DFT results

Sr2Cu4ZnGe3 (P-4m2) was studied in r²SCAN, where its unscreened plasma energy of free electrons equals 4.88 eV, its least unscreened plasma energy over polarisations equals 4.10 eV, its lowest plasmon equals 13.42 eV, its plasmonic quality −ε1/ε2 at 633 nm equals 0.57, its sunlight absorbed by an opaque piece equals 36 % and its daylight through a 10 nm film equals 37 %.
BaCaPd (P21/m) was studied in r²SCAN, where its unscreened plasma energy of free electrons equals 2.09 eV, its least unscreened plasma energy over polarisations equals 1.61 eV, its lowest plasmon equals 8.41 eV, its plasmonic quality −ε1/ε2 at 633 nm equals 0.36, its sunlight absorbed by an opaque piece equals 44 % and its daylight through a 10 nm film equals 45 %.
Within r²SCAN, Th2Hg3Sn3 (Pmmm) is found to have a unscreened plasma energy of free electrons of 5.04 eV, a least unscreened plasma energy over polarisations of 4.83 eV, a lowest plasmon of 12.98 eV, a plasmonic quality −ε1/ε2 at 633 nm of 0.62, a sunlight absorbed by an opaque piece of 30 % and a daylight through a 10 nm film of 25 %.
Dy2BiO2 (I4/mmm) was studied in r²SCAN, where its unscreened plasma energy of free electrons equals 4.83 eV, its least unscreened plasma energy over polarisations equals 0.27 eV, its lowest plasmon equals 2.33 eV, its width of clear window above plasmon equals 0.43 eV and its sunlight absorbed by an opaque piece equals 45 %.
Within r²SCAN, Y2AsP (R-3m) is found to have a unscreened plasma energy of free electrons of 1.76 eV, a lowest plasmon of 10.91 eV, a sunlight absorbed by an opaque piece of 63 %, a daylight through a 10 nm film of 41 %, a width of hyperbolic range of 0.00 eV and a mean interband ε2 from 800 to 2500 nm of 6.1.
Within r²SCAN, Ti4InBiN2 (P-6m2) is found to have a unscreened plasma energy of free electrons of 4.17 eV, a least unscreened plasma energy over polarisations of 2.02 eV, a lowest plasmon of 14.75 eV, a plasmonic quality −ε1/ε2 at 633 nm of 0.15, a sunlight absorbed by an opaque piece of 41 % and a daylight through a 10 nm film of 25 %.
Mg4NbPd5 (P4/mmm) was studied in r²SCAN, where its unscreened plasma energy of free electrons equals 5.24 eV, its least unscreened plasma energy over polarisations equals 5.11 eV, its plasmonic quality −ε1/ε2 at 633 nm equals 0.66, its sunlight absorbed by an opaque piece equals 31 %, its daylight through a 10 nm film equals 31 % and its width of hyperbolic range equals 0.00 eV.
Li3Sc3SnGe2 (P-62m) was studied in r²SCAN, where its unscreened plasma energy of free electrons equals 1.64 eV, its least unscreened plasma energy over polarisations equals 1.47 eV, its lowest plasmon equals 14.78 eV, its sunlight absorbed by an opaque piece equals 50 %, its daylight through a 10 nm film equals 20 % and its width of hyperbolic range equals 0.00 eV.
Within r2SCAN+rVV10, MgRh2Bi4 (R-3m) is found to have a unscreened plasma energy of free electrons of 4.25 eV, a least unscreened plasma energy over polarisations of 3.13 eV, a lowest plasmon of 15.47 eV, a plasmonic quality −ε1/ε2 at 633 nm of 0.34, a sunlight absorbed by an opaque piece of 38 % and a daylight through a 10 nm film of 25 %.
Rh2Pt3Cu (P4/mmm) was studied in r²SCAN, where its unscreened plasma energy of free electrons equals 5.96 eV, its least unscreened plasma energy over polarisations equals 5.23 eV, its plasmonic quality −ε1/ε2 at 633 nm equals 0.96, its sunlight absorbed by an opaque piece equals 21 %, its daylight through a 10 nm film equals 15 % and its width of hyperbolic range equals 0.00 eV.
Ta2Ru5ZnB2 (P4/mbm) was studied in r²SCAN, where its unscreened plasma energy of free electrons equals 3.63 eV, its least unscreened plasma energy over polarisations equals 2.39 eV, its lowest plasmon equals 9.68 eV, its sunlight absorbed by an opaque piece equals 47 %, its daylight through a 10 nm film equals 17 % and its width of hyperbolic range equals 0.00 eV.
Within r²SCAN, Y4Pt5Zn (C2/m) is found to have a unscreened plasma energy of free electrons of 3.43 eV, a least unscreened plasma energy over polarisations of 2.66 eV, a lowest plasmon of 12.81 eV, a plasmonic quality −ε1/ε2 at 633 nm of 0.05, a sunlight absorbed by an opaque piece of 42 % and a daylight through a 10 nm film of 30 %.